Simulation summary

Task: estimate the r2SCAN+U result for bismuth nickel oxide in P$\bar{1}$.
Answer: V/N 11.8 Å³ per atom

Task: estimate the r2SCAN+rVV10 result for SnNiNdH in Pnma.
Answer: V/N 16.5 Å³ per atom

Task: estimate the rVV10 result for Zr$_{2}$PtS$_{3}$Te$_{3}$ in Cm.
Answer: V/N 25.8 Å³ per atom

Task: estimate the r²SCAN result for PtNa$_{2}$H$_{8}$ in C2/m.
Answer: V/N 10.0 Å³ per atom

Q: What does r²SCAN give for TiFe4Al in F-43m?
A: The V/N is 12.8 Å³ per atom.

Q: What does r²SCAN give for MgAgAuZn2 in Cmcm?
A: The V/N is 17.4 Å³ per atom.

Task: estimate the r²SCAN result for Li$_{2}$Se$_{2}$O$_{7}$ in Pnma.
Answer: V/N 13.4 Å³ per atom

Q: What does r²SCAN give for AlGa$_{2}$Cu$_{9}$ in P4/mmm?
A: The V/N is 12.1 Å³ per atom.

Q: What does rev-vdW-DF2 give for Sn$_{2}$ZrS$_{4}$Se$_{2}$ in C2/m ((001) biaxial strain, ε = +1.5%)?
A: The V/N is 24.4 Å³ per atom.

Q: What does r²SCAN give for GaNi$_{5}$Fe$_{2}$ in Fmmm?
A: The V/N is 11.2 Å³ per atom.

Q: What does r2SCAN+rVV10 give for Sn$_{4}$HgSe$_{8}$ in R$\bar{3}$m?
A: The V/N is 26.7 Å³ per atom.

Task: estimate the r²SCAN result for PaPuP2 in R-3m.
Answer: V/N 22.7 Å³ per atom

Task: estimate the HSE06 result for Zn$_{2}$HgMg$_{2}$Se$_{5}$ in R3m (ε_[11$\bar{2}$0] = +1%, uniaxial).
Answer: V/N 25.7 Å³ per atom

Q: What does r²SCAN give for HgCu$_{2}$La$_{2}$ in Cmmm?
A: The V/N is 24.0 Å³ per atom.

Task: estimate the r²SCAN result for CuRu$_{2}$La$_{2}$ in Immm.
Answer: V/N 21.0 Å³ per atom

Task: estimate the r²SCAN result for ZnNi$_{2}$Sc$_{2}$ in Immm.
Answer: V/N 15.7 Å³ per atom

Q: What does r²SCAN give for V$_{5}$NbO$_{15}$ in Cm?
A: The V/N is 13.1 Å³ per atom.

Task: estimate the GGA-PBEsol result for MnGaGe in P4/nmm.
Answer: V/N 14.4 Å³ per atom

Q: What does GGA-PBEsol give for AlMo$_{2}$W in Ama2?
A: The V/N is 15.0 Å³ per atom.

Q: What does PET-OMat-S (machine-learned potential) give for CaZrBi2 in R-3m (+2.4% uniaxial strain along [1-100])?
A: The V/N is 30.5 Å³ per atom.

Task: estimate the PET-OMAD-S (machine-learned potential) result for Ca5In4Al in P4/mmm.
Answer: V/N 26.8 Å³ per atom

Q: What does r²SCAN give for Al$_{3}$Ru$_{2}$ in I4/mmm ((110) biaxial strain, ε = -1.5%)?
A: The V/N is 13.2 Å³ per atom.

Task: estimate the r2SCAN+U result for PuSrO$_{2}$Br in P2$_{1}$/m.
Answer: V/N 23.1 Å³ per atom

Task: estimate the GGA-PBEsol result for Zn$_{2}$Mg$_{2}$BeTe$_{5}$ in R3m (ε_[1$\bar{1}$00] = -2.4%, uniaxial).
Answer: V/N 28.4 Å³ per atom

Q: What does r²SCAN give for WAgO$_{3}$ in Pm$\bar{3}$m?
A: The V/N is 11.8 Å³ per atom.

Task: estimate the GGA-PBEsol result for Si2CGe in Cm.
Answer: V/N 15.0 Å³ per atom

Q: What does r²SCAN give for MoSc$_{4}$Si$_{3}$ in I4/mcm?
A: The V/N is 17.8 Å³ per atom.

Q: What does r²SCAN give for CuPt$_{12}$Ni$_{6}$ in R$\bar{3}$?
A: The V/N is 13.9 Å³ per atom.

Task: estimate the r²SCAN result for CuAgBa$_{2}$Te$_{2}$F$_{2}$ in P$\bar{4}$m2.
Answer: V/N 24.1 Å³ per atom

Q: What does r²SCAN give for Co$_{2}$W in Fd$\bar{3}$m?
A: The V/N is 12.3 Å³ per atom.

Q: What does r²SCAN give for barium monoxide in P6$_{3}$/mmc?
A: The V/N is 24.9 Å³ per atom.

Task: estimate the r²SCAN result for Fe$_{3}$MnSi$_{4}$ in R3.
Answer: V/N 11.1 Å³ per atom